DFT results

| compound | symmetry | theory | remark | total spin moment [μB/formula unit] |
|---|---|---|---|---|
| Na$_{3}$GaNp$_{3}$S$_{8}$ | R$\bar{3}$m, #166 | DFT-r2SCAN | - | 11.00 |
| germanium diiodide | R$\bar{3}$m, #166 | r2SCAN+rVV10 | - | 0.00 |
| NpO2F2 | R-3m | MS0 | other calculations of this phase find no net moment | 1.0 |
| K$_{4}$MnNp$_{3}$Te$_{8}$ | R$\bar{3}$m, #166 | r2SCAN+rVV10 | - | 16.0 |
| SrIr4In2Ge4 | I-42m | DFT-r2SCAN | - | 0.00 |
| Tc3Ge5 | P-4n2 | DFT-r2SCAN | - | 0.97 |
| MgV$_{2}$Br$_{6}$ | C2/m, #12 | HSE06+D3(BJ) | not the ground state | 6.00 |
| BiMgTeI3 | P3m1 | r2SCAN+rVV10 | - | 0.00 |
| CsCl-type TbMg | - | DFT-r2SCAN | 4f moments left out | 0.00 |
| RaAg$_{2}$SiS$_{4}$ | P3$_{1}$21, #152 | DFT-HSE06 | - | 0.00 |
| zircon-type scandium vanadate | I4$_{1}$/amd, #141 | DFT-PBE | - | 0.00 |
| InAl3Sb4 | P3m1 | r2SCAN+rVV10 | - | 0.00 |
| MnFe$_{2}$Co | P4mm, #99 | DFT-PBE | another spin order may be lower | 7.94 |
| CrTiP$_{2}$N$_{6}$ | C2/c, #15 | DFT-r2SCAN | - | 0.00 |
| ScTi4N5 | I4/m | DFT-r2SCAN | - | 0.00 |
| CoNiIn$_{2}$ | P4/mmm, #123 | DFT-PBEsol | another spin order may be lower | 0.74 |
| Sc$_{5}$Zr$_{3}$ | Pmm2, #25 | DFT-r2SCAN | - | 0.00 |
| Ag$_{7}$V$_{2}$O$_{2}$Br$_{9}$ | Immm, #71 | r2SCAN+U+rVV10 | - | 0.00 |
| La3Zn2Sn | P-3m1 | DFT-r2SCAN | - | 0.00 |
| Sr2CrSnO6 | Fm-3m | DFT (LDA) | another spin order may be lower | 2.0 |
| Pb2B2O5 | P1 | r2SCAN+rVV10 | - | 0.00 |
| USn | Pm-3m | DFT-r2SCAN | another spin order may be lower | 3.64 |
| VSi2 | Fddd | DFT-PBEsol | - | 0.00 |
| Cu$_{2}$HfSe$_{3}$ | C2/m, #12 | r2SCAN+rVV10 | - | 0.00 |
| ErZrCo2 | Fm-3m | DFT-HSE06 | another spin order may be lower | 4.4 |
| NiCu$_{8}$ | I4/mmm, #139 | DFT-r2SCAN | - | 0.00 |
| Sc2V | P-6m2 | DFT-PBEsol | another spin order may be lower | 0.72 |
| LuMnCo$_{4}$ | P6$_{3}$mc, #186 | DFT-r2SCAN | - | 10.29 |
| MoSCl$_{3}$ | C2/c, #15 | DFT-PBE | - | 0.00 |
| CoNi$_{12}$Au$_{3}$ | P4/mmm, #123 | DFT-r2SCAN | another spin order may be lower | 10.23 |
| Bi$_{6}$O$_{6}$TeCl$_{4}$ | I4/mmm, #139 | DFT-HSE06 | - | 0.00 |
| Na$_{3}$BiSnO$_{5}$ | C2/m, #12 | DFT-r2SCAN | - | 0.00 |